DFT results

PBE run on greenockite (cadmium sulfide) finished: unit-cell volume (Z = 2) = 104.9 Å³, volume per atom = 26.22 Å³
PET-MAD-S 1.6 (machine-learned potential) run on trigonal C4PtSnTa4 (P3m1) finished: unit-cell volume (10 atoms) = 158.1 Å³
PET-MAD-S 1.6 (machine-learned potential) run on HgTe (F-43m) finished: unit-cell volume = 284.8 Å³, number of atoms in the cell = 8
r²SCAN run on normal spinel magnesium indium oxide finished: unit-cell volume (Z = 8) = 714.6 Å³
PET-MAD-S 1.6+D3(BJ) (machine-learned potential) run on rhombohedral AuCN (gold(I) cyanide) (R3m) finished: unit-cell volume (hexagonal axes, Z = 3) = 172.6 Å³
PET-OMat-S+D3(BJ) (machine-learned potential) run on triclinic Cd5HgS6 (P1) finished: unit-cell volume (Z = 1) = 263.0 Å³
r2SCAN+rVV10 run on tetragonal CeRbSe4 (P4/nbm) finished: unit-cell volume = 350.9 Å³, number of formula units Z = 2
MS-B86bl run on orthorhombic C3TaZr2 (Immm) finished: unit-cell volume = 147.6 Å³, number of atoms in the cell = 12, volume per atom = 12.30 Å³